Mo$_{2}$LaLiO$_{8}$ (space group I$\bar{4}$, No. 82) by DFT-r2SCAN => volume 13.4 Å³ per atom
InRuLa$_{2}$C (space group P4/mmm, No. 123) by DFT-r2SCAN => volume 23.2 Å³ per atom
gallium orthovanadate (space group Pnc2, No. 30) by DFT (LDA) => volume 9.5 Å³ per atom
CeKI$_{4}$ (space group C2/m, No. 12) by r2SCAN+rVV10 => volume 46.1 Å³ per atom
Pd$_{2}$Ti (space group Immm, No. 71) by DFT-PBEsol => volume 14.8 Å³ per atom
BaAuZn2Pb (space group I4mm) by MACE-MPA-0 (machine-learned potential) => volume 26.2 Å³ per atom
Pb$_{6}$ZnBa (space group P4/mmm, No. 123) by PET-MAD-S 1.6 (machine-learned potential) => volume 33.6 Å³ per atom
VHf$_{3}$CN$_{3}$ (space group I4mm, No. 107) by DFT-PBEsol (remark: not the ground state) => volume 11.1 Å³ per atom
Ga$_{2}$Pd$_{3}$Mg$_{2}$ (space group C2/m, No. 12) by DFT-r2SCAN => volume 15.7 Å³ per atom
Al$_{2}$InBN$_{4}$ (space group P$\bar{4}$2m, No. 111) by PBEsol+D3(BJ) => volume 10.1 Å³ per atom
CoVHf (space group Imma, No. 74) by DFT-r2SCAN => volume 14.6 Å³ per atom
SnGe$_{5}$ (space group Cm, No. 8) by PET-MAD-S 1.6 (machine-learned potential) => volume 25.0 Å³ per atom
Sc4CSeS2 (space group F222) by r2SCAN+D3(BJ)-ATM => volume 17.1 Å³ per atom
RbKTe (space group F$\bar{4}$3m, No. 216) by DFT-PBEsol => volume 47.2 Å³ per atom
GaAuCuLaGe (space group Imm2, No. 44), (3,3) superlattice by PET-MAD-S 1.6 (machine-learned potential) => volume 19.3 Å³ per atom
SnAuCu (space group I4/mmm, No. 139), uniaxial strain ε = +3% along [110] by optB88-vdW => volume 19.3 Å³ per atom